r2SCAN+rVV10 gives SiS2OF6 (P1) a volume of the unit cell of 163.9 Å³ and a number of atoms in the cell of 10.
HSE06+D3 predicts that Cl2Hg3Te2 (I213, #199) has a cell volume (28 atoms) of 791.6 Å³ and a volume per atom of 28.27 Å³.